Computed values

r2SCAN predicts that Rb2Th(AsO4)2 (P2_1/c) has a per-atom electron population of the occupied Rb(4p) states of 6.0, a normalized first moment of the occupied Rb 4p projected density of states about the VBM of -8.20 eV, a per-atom electron population of the occupied Th(6d) states of 1.3, a normalized first moment of the occupied Th 6d projected density of states about the VBM of -2.75 eV, a per-atom electron population of the occupied Th(5f) states of 0.6 and a normalized first moment of the occupied Th 5f projected density of states about the VBM of -1.55 eV. r2SCAN gives Hf2SiP3 (P-4m2) a per-atom electron population of the occupied Hf(5d) states of 3.2, an occupied Hf 5d band centre relative to EF of -3.38 eV, a per-atom electron population of the occupied Si(3p) states of 2.7, a per-atom electron population of the occupied P(3p) states of 3.6 and an occupied P 3p band centre relative to EF of -3.50 eV. r2SCAN gives Hf4NiCuAs2 (Pm) a per-atom electron population of the occupied As(4s) states of 1.5, an occupied As 4s band centre relative to EF of -12.43 eV, a per-atom electron population of the occupied As(4p) states of 3.8 and an occupied As 4p band centre relative to EF of -4.54 eV. r2SCAN gives TaFe4Cu (F-43m) a per-atom electron population of the occupied Ta(5d) states of 4.2, an occupied Ta 5d band centre relative to EF of -2.58 eV, a per-atom electron population of the occupied Fe(3d) states of 6.8, an occupied Fe 3d band centre relative to EF of -2.42 eV, a per-atom electron population of the occupied Cu(3d) states of 9.7 and an occupied Cu 3d band centre relative to EF of -3.00 eV. r2SCAN+U+rVV10 predicts that MnInBr3 (Pnma) has a per-atom electron population of the occupied Mn(3d) states of 5.2, a normalized first moment of the occupied Mn 3d projected density of states about the VBM of -4.03 eV, a per-atom electron population of the occupied In(5s) states of 1.9, a normalized first moment of the occupied In 5s projected density of states about the VBM of -2.55 eV, a per-atom electron population of the occupied In(5p) states of 0.9 and a per-atom electron population of the occupied Br(4p) states of 5.5. r2SCAN+rVV10 predicts that Tl6TaVS8 (P-43m) has a per-atom electron population of the occupied S(3p) states of 4.5 and a normalized first moment of the occupied S 3p projected density of states about the VBM of -1.59 eV. r2SCAN predicts that Hf3TiSb2As2 (P3m1) has a per-atom electron population of the occupied Sb(5p) states of 3.7, an occupied Sb 5p band centre relative to EF of -3.27 eV, a per-atom electron population of the occupied As(4s) states of 1.5, an occupied As 4s band centre relative to EF of -12.31 eV, a per-atom electron population of the occupied As(4p) states of 3.8 and an occupied As 4p band centre relative to EF of -4.34 eV. r2SCAN predicts that Zr3ON (R-3) has a per-atom electron population of the occupied Zr(4d) states of 2.7, an occupied Zr 4d band centre relative to EF of -2.50 eV, a per-atom electron population of the occupied O(2p) states of 4.9, an occupied O 2p band centre relative to EF of -6.93 eV, a per-atom electron population of the occupied N(2p) states of 4.1 and an occupied N 2p band centre relative to EF of -4.93 eV. r2SCAN gives La2Y3Ag3 (Immm) a per-atom electron population of the occupied Ag(4d) states of 9.7 and an occupied Ag 4d band centre relative to EF of -5.18 eV. r2SCAN gives URu2Si2 (I4/mmm) a per-atom electron population of the occupied Si(3p) states of 2.6 and an occupied Si 3p band centre relative to EF of -3.72 eV. r2SCAN+U predicts that CeB2O4Br (P-1) has a per-atom electron population of the occupied Ce(5d) states of 1.1, a normalized first moment of the occupied Ce 5d projected density of states about the VBM of -4.38 eV, a per-atom electron population of the occupied Ce(4f) states of 1.2, a normalized first moment of the occupied Ce 4f projected density of states about the VBM of -0.23 eV, a per-atom electron population of the occupied B(2p) states of 1.1 and a normalized first moment of the occupied B 2p projected density of states about the VBM of -7.27 eV. r2SCAN gives Rh2PtZn3 (P4/mmm) a per-atom electron population of the occupied Rh(4d) states of 8.7, an occupied Rh 4d band centre relative to EF of -1.97 eV, a per-atom electron population of the occupied Pt(5d) states of 9.3, an occupied Pt 5d band centre relative to EF of -3.29 eV, a per-atom electron population of the occupied Zn(3d) states of 10 and an occupied Zn 3d band centre relative to EF of -6.90 eV.